DFT results

[r2SCAN] HfW2O6 (space group P-31m): magnetic moment per formula unit = 0.00 μB
[r2SCAN] RbYF4 (space group P21/c): total magnetic moment = 0.00 μB/formula unit
[r2SCAN+rVV10] dithorium trisulfide (space group C2/m): total magnetic moment = 0.00 μB/formula unit
[r2SCAN] KSb (space group Pnma): total magnetic moment per formula unit = 0.00 μB
[r2SCAN] FeRh4Zn2Sn (space group P4/mmm): net magnetic moment = 4.6 μB/formula unit
[r2SCAN] La16ReO16Se3S8 (space group Cm): magnetic moment = 0.00 μB/formula unit
[PBEsol] Ba2CoIr3Cu2 (space group Pm) (remark: another spin order may be lower): net moment = 2.05 μB/formula unit
[r2SCAN] Na5SbO5 (space group C2/m): total magnetic moment per formula unit = 0.00 Bohr magnetons
[r2SCAN+rVV10] rhombohedral tetraboron carbide: magnetic moment = 0.00 μB per formula unit
[HSE06+D3(BJ)] V4Se5S3 (space group Cm) (remark: doubtful: the cell isn't fully relaxed; another spin order may be lower): net moment per formula unit = 4.32 μB
[r2SCAN+U+rVV10] WF3 (space group R-3c): total spin moment = 0.00 μB per formula unit
[r2SCAN] Hf2CoCuSn2 (space group P-4m2): net magnetic moment = 0.00 μB/formula unit